Simulation summary

| Crystal | Space group | System | Theory | Percentage of total facet area from the dominant form in the equilibrium morphology [%] | Elongation of the crystal's equilibrium form | Nanoparticle formation energy (size 5 nm) [eV/atom] | {001} Wulff area fraction [%] |
|---|---|---|---|---|---|---|---|
| Ir2AgP2Cl | I4/mmm | face: (0 0 1) | r²SCAN | 69 | 1 | -0.441 | 69 |